Computed values

trigonal Cu2ZrP2 (P-3m1), +4.5% [0001] uniaxial strain, lateral dimensions fixed | DFT-HSE06 | D(E) averaged from about 0.2 eV below to about 0.2 eV above EF 0.101 states/eV per atom | E(ε) − E(0) 20.74 meV atom⁻¹ | uniaxial stress σ (positive in tension) 9.043 GPa
tetragonal CaY3Zn4 (P4/mmm) | DFT-r2SCAN | free-carrier plasma energy without interband screening 3.93 eV | minimum principal-axis bare plasma energy ħω_p,min 3.76 eV | lowest plasmon excitation energy 12.52 eV | fraction of incident sunlight absorbed by an opaque specimen 45 % | visible transmittance T_vis at a film thickness of 10 nm 28 % | width of the hyperbolic region 0.00 eV
ZrPtSSe3 (P3m1), +2.25% biaxial strain in the (0001) plane | rVV10 | softest optical mode frequency at q = 0 (negative if unstable) 28.15 cm^-1
SrNiAuP (P4/nmm) | DFT-r2SCAN | mean Bader charge on strontium atoms 1.40 e | mean Bader charge on nickel atoms 0.08 e | mean Bader charge on gold atoms -0.52 e | mean Bader charge on phosphorus atoms -0.96 e
rhombohedral ScAuTe2 (R-3m) | r2SCAN+rVV10 | formation energy -0.67 eV/atom
HP3-SiS2 | DFT-r2SCAN (remark: signs depend on the cell's orientation) | nonlinear optical coefficient d14 11.2 pm/V
orthorhombic AgCu2 (Cmcm), sheared by +1.5% between the [100] and [010] axes | DFT-HSE06 | D(E) averaged from about 0.2 eV below to about 0.2 eV above EF 0.245 states/eV per atom | E(ε) − E(0) 0.379 meV atom⁻¹ | shear stress component 0.576 GPa
BiTeSe3 (P21/m) | r2SCAN+rVV10 | D(EF) with spin-orbit interaction 0.33 per eV per atom